Simulation summary

Crystal & Space group & Theory & Result \\
\hline
Cd$_2$TeSe & P-4m2 & LDA & unit cell volume 118.8 Å³; number of atoms in the cell 4 \\
Ra$_2$LuIrO$_6$ & Fm-3m & r2SCAN & cell volume 587.2 Å³; number of formula units Z 4 \\
NaF & P6$_3$/mmc & PBE & unit cell volume 62.68 Å³; number of formula units Z 2 \\
HfTiSi$_4$ & Amm2 & PET-OMat-S (machine-learned potential) & unit cell volume 184.9 Å³; number of formula units Z 2 \\